DFT results

According to DFT (r2SCAN), As$_{4}$In$_{2}$SiZn in I-4 has a unit-cell volume of 395.2 Å³, a number of atoms in the cell of 16 and a volume per atom of 24.70 Å³.
According to r²SCAN+rVV10, Be2HfZrTe2 in Amm2 has a volume of the unit cell (12 atoms) of 242.8 Å³ and a volume per atom of 20.23 Å³.
At the r²SCAN+rVV10 level, NaScTe$_{4}$ in P4/nbm shows a conventional cell volume of 344.8 Å³ and a number of atoms in the cell of 12.
At the DFT (PBEsol) level, NbVBr6 in I4/mmm shows a unit cell volume (Z = 2) of 523.3 Å³.